Calculated properties

- PbGa in I-4m2: PET-MAD-S 1.6 (machine-learned potential) unit cell volume (4 atoms) 103.8 Å³, volume per atom 25.95 Å³
- KNaO8I2 in R-3m: MACE-MPA-0 (machine-learned potential) cell volume (hexagonal axes) 693.2 Å³, number of atoms in the cell 36
- Ni-diopside (CaNiSi2O6): MACE-MPA-0 (machine-learned potential) cell volume (Z = 4) 454.7 Å³
- Sn3GeSi2N8 in Pm: DFT (PBE) cell volume 196.2 Å³, number of atoms in the cell 14
- ScZr3Al2 in P-4m2: MS0 unit cell volume 129.2 Å³, number of atoms in the cell 6
- Fe2OF4 in I-42m: r²SCAN+U unit cell volume 249.8 Å³, number of formula units Z 2, volume per atom 17.84 Å³
- WICl in P-1: r²SCAN+rVV10 conventional cell volume 498.2 Å³, number of formula units Z 6
- Sr2TiSnO6 in Fm-3m: DFT (PBEsol) cell volume 503.4 Å³, number of atoms in the cell 40
- InAlPSb in Pmm2: DFT (r2SCAN) unit cell volume 109.0 Å³, number of formula units Z 1
- SrPd3Bi3 in P63/m: r²SCAN+rVV10 unit-cell volume (14 atoms) 349.7 Å³
- SrPdF5 in C2/c: r²SCAN+rVV10 cell volume 366.8 Å³, number of formula units Z 4
- CsRbAgSb in P21/m: SevenNet-0+D3(BJ) (machine-learned potential) (remark: doubtful: it relaxed to a cell whose proportions differ from the given one's by over 8%) unit-cell volume (8 atoms) 307.2 Å³, volume per atom 38.41 Å³
- TaNbPd2 in P4/mmm: rMS-RPBEl volume of the unit cell 63.86 Å³, number of atoms in the cell 4
- TiNbRu4NiAl3 in Amm2: DFT (PBEsol) conventional cell volume (20 atoms) 273.5 Å³, volume per atom 13.68 Å³
- ArNi2F6 in Fd-3m: r²SCAN+rVV10 cell volume 949.7 Å³, number of formula units Z 8
- Nb4CrCuB4 in P4/m: r²SCAN+rVV10 cell volume V (10 atoms) 113.7 Å³, volume per atom 11.37 Å³
- KMnHP3O10 in P-1: r²SCAN+U unit cell volume 422.7 Å³, number of formula units Z 2, volume per atom 13.21 Å³
- NiPtO3 in R3c: r²SCAN+U unit-cell volume (hexagonal axes) 312.9 Å³, number of atoms in the cell 30, volume per atom 10.43 Å³
- Fe3CoNi4 in P4/mmm: DFT (PBEsol) unit-cell volume 85.36 Å³, number of formula units Z 1
- Cd4ZnS4Te in C2: Stillinger-Weber (force field) unit-cell volume (20 atoms) 505.8 Å³, volume per atom 25.29 Å³
- Sc2Zn15Al2 in R-3m: DFT (r2SCAN) cell volume V (hexagonal axes, Z = 3) 859.0 Å³, volume per atom 15.07 Å³
- wurtzite GaN in P63mc: DFT (PBEsol) volume of the unit cell (4 atoms) 45.49 Å³
- CsW3Br3Cl4 in R3: DFT (r2SCAN) unit-cell volume (hexagonal axes) 2063 Å³, number of formula units Z 6
- Sr2CaSe3 in P-3m1: DFT (PBEsol) volume of the conventional unit cell 169.2 Å³, number of formula units Z 1, volume per atom 28.20 Å³
- Sb2BiClI2 in Pmc21: DFT (LDA) unit-cell volume 397.2 Å³, number of atoms in the cell 12
- SrBiO3 in R-3: DFT (PBEsol) cell volume (hexagonal axes, Z = 6) 467.8 Å³
- Cu6CrO8 in Fm-3m: r²SCAN+U volume of the conventional unit cell 729.6 Å³, number of formula units Z 4
- CoCuSn8 in C222: DFT (PBEsol) unit-cell volume 449.1 Å³, number of atoms in the cell 20
- In4Pb in C2/m: HSE12 cell volume V (10 atoms) 275.5 Å³
- Cu3Bi in Fm-3m: PET-OMat-S (machine-learned potential) volume of the conventional unit cell (16 atoms) 261.1 Å³
- CaCo2BP in I4mm: DFT (PBEsol) volume of the conventional unit cell 129.6 Å³, number of atoms in the cell 10
- sodium ferrate in Cmcm: r²SCAN+U unit cell volume (28 atoms) 374.6 Å³, volume per atom 13.38 Å³